Calculated properties

Calculations on alpha-CoO₄S with r2SCAN+U yield a principal component of the electric field gradient at the cobalt site of -8.91 ×10²¹ V/m², a Co quadrupolar asymmetry parameter η_Q of 0.23, a magnitude of C_Q(Co) of 90.5 MHz, a highest-frequency Co NQR line of 19.3 MHz, a principal component of the electric field gradient at the sulfur site of 0.82 ×10²¹ V/m² and a S quadrupolar asymmetry parameter η_Q of 0.37. With r2SCAN+rVV10, we obtain for C₂H₃CuN₄S (P2₁/c) an average electron effective mass of 4.20 m_e. With DFT (r2SCAN), we obtain for AgCaS₃Sc (Cmcm) an effective mass of electrons along the crystallographic a axis of 0.55 m_e, an electron m* (∥ b) of 1.8 m_e and an electron m* (∥ c) of 1.9 m_e. With r2SCAN+rVV10, we obtain for Br₆LiNbRb (P3̄1c) a hole effective density of states (Nv) at 300 K of 8e+20 cm^-3, a ΔE to next VB (same spin) of 0.00 eV and an energy offset to the valence-band maximum of the other spin channel of 1.85 eV. Calculations on C₄H₂₀MnN₄O₁₈V₆(010) surface (P1̄) (O-terminated, with H and OH₂ beneath) with r2SCAN+U+rVV10 yield a cleavage energy of 48.3 meV/Å^2 and a mean of the two principal surface stresses (tension positive) of 0.3 N/m. With r2SCAN+rVV10, we obtain for Ba₂Bi₂Se₅ (P3̄m1) an energy above the convex hull of 97 meV per atom, a crystal binding energy relative to isolated atoms of 3.81 eV/atom, a D_calc of 6.30 g cm⁻³ and a formation energy per atom including spin-orbit coupling of -1.187 eV/atom. With r2SCAN+rVV10, we obtain for MnMoS₄ (P6̄m2) a largest local spin moment inside an integration sphere of 2.73 Bohr magnetons. With DFT (r2SCAN), we obtain for GaMnNiRh (F4̄3m) a Mn magnetic moment of 3.77 Bohr magnetons, a Ni magnetic moment of 0.76 Bohr magnetons and a Rh magnetic moment of 0.48 Bohr magnetons. With r2SCAN shifted to the HSE06 gap, we obtain for Ba3CdIrO6 (R-3c) a refractive index at 589 nm (E ⊥ c) of 1.96 and a n (E ∥ c, λ = 589 nm) of 0.35. With r2SCAN with HSE06 band edges, we obtain for H substituting for N in alpha-N₄Si₃ (P31c) (2a site (0, 0, 0.29), most favorable growth conditions for the defect) (remark: further charges may be stable) a defect formation energy at the valence band maximum (q = +2) of 0.38 eV, a defect formation energy at the valence band maximum (q = +1) of 2.10 eV, a defect formation energy at the valence band maximum (q = 0) of 3.81 eV, a defect formation energy at the valence band maximum (q = -1) of 8.06 eV and a defect formation energy at the valence band maximum (q = -2) of 12.37 eV. With optB88-vdW, we obtain for Ni substituting for Pd in Ag₂BaGa₄Pd (R3̄m) (1 of 4 replaced) (remark: doubtful: it includes the strain energy of another functional's geometry) a substitutional energy of 0.74 eV. Calculations on hexagonal GaO₃Y (P6₃cm) (wavelength: 213, thickness: 1000, diameter: 30, bias: 2, gap: HSE06, bands: semilocal, electron mobility: 100, hole mobility: 10, permittivity: 13.8) with a photodiode's simulation (drift-diffusion from r2SCAN and HSE06, with an input set by hand) (remark: with an input set by hand) yield a photodiode cut-off frequency of 17.20 GHz, a quantum efficiency at a wavelength of 213 nm of 100 %, a bandwidth × quantum efficiency of 17.20 GHz and a photodiode saturation current density of 3003.9 A/cm².